[rigid-ion Morse (force field)] TiSi2O6 (space group C2, monoclinic): conventional cell volume (Z = 2) = 258.4 Å³
[r2SCAN] Lu2Ni3Si5 (space group Ibam): unit cell volume (40 atoms) = 574.0 Å³
[rev-vdW-DF2] NdOBiS2 (space group P4/nmm, tetragonal): unit cell volume = 217.9 Å³, number of atoms in the cell = 10
[r2SCAN+rVV10] SrBeI4 (space group I41/a): conventional cell volume (24 atoms) = 849.8 Å³
[r2SCAN] HoAl (space group Pbcm): unit cell volume = 366.2 Å³, number of atoms in the cell = 16
[r2SCAN+rVV10] InHfPo (space group P21/m, monoclinic): unit cell volume (36 atoms) = 962.3 Å³, volume per atom = 26.73 Å³
[PBEsol] CoFeTi10 (space group I4/mmm, tetragonal): unit-cell volume (24 atoms) = 364.8 Å³, volume per atom = 15.20 Å³
[OFR2] Al2GaIn2As5 (space group I-4m2, tetragonal): unit cell volume = 493.4 Å³, number of atoms in the cell = 20
[PET-OMat-S (machine-learned potential)] PdPt2Ge (space group Fmmm, orthorhombic): cell volume V = 495.1 Å³, number of formula units Z = 8, volume per atom = 15.47 Å³
[GAM] Co2YB2 (space group I4/mmm, tetragonal) (remark: doubtful: it relaxed to a cell whose proportions differ from the given one's by over 8%): cell volume (Z = 2) = 108.1 Å³
[PBEsol] AuCu3I4 (space group P-43m, cubic): conventional cell volume (Z = 1) = 221.4 Å³
[r2SCAN] Bi2CoZr3Hf3 (space group P-62m, hexagonal): unit cell volume = 194.3 Å³, number of atoms in the cell = 9
[PBEsol] hexagonal VB2: volume of the unit cell (Z = 1) = 22.99 Å³, volume per atom = 7.664 Å³
[r2SCAN] BaAl3Ge3 (space group Pm-3n): conventional cell volume (14 atoms) = 351.4 Å³
[PET-OMat-S (machine-learned potential)] wurtzite InSb: unit cell volume (4 atoms) = 146.1 Å³, volume per atom = 36.52 Å³
[PBEsol] ScAlO3 (space group R3c): volume of the conventional unit cell (hexagonal axes, Z = 6) = 291.1 Å³
[r2SCAN+D3] α-Pt2Si: unit cell volume (Z = 2) = 91.38 Å³
[MACE-MPA-0 (machine-learned potential)] ScGe2 (space group Fddd, orthorhombic): cell volume (Z = 8) = 477.1 Å³, volume per atom = 19.88 Å³
[PBEsol] ordered HgS0.5Te0.5 (space group P4/mmm, tetragonal): conventional cell volume = 95.61 Å³, number of atoms in the cell = 4, volume per atom = 23.90 Å³
[r2SCAN+U] MnF4 (space group I41md, tetragonal): unit cell volume = 228.2 Å³, number of atoms in the cell = 20, volume per atom = 11.41 Å³
[HSE06] HgCu2GeSe2Te2 (space group Fmm2, orthorhombic): unit cell volume = 836.4 Å³, number of formula units Z = 4
[PET-MAD-S 1.6 (machine-learned potential)] Hf2N2Te (space group Immm): unit cell volume = 192.3 Å³, number of atoms in the cell = 10
[r2SCAN] K2MgWO10P2 (space group P1, triclinic): cell volume = 904.3 Å³, number of atoms in the cell = 64
[r2SCAN+rVV10] Cu2La4O (space group I4/mmm, tetragonal): volume of the conventional unit cell = 352.5 Å³, number of formula units Z = 2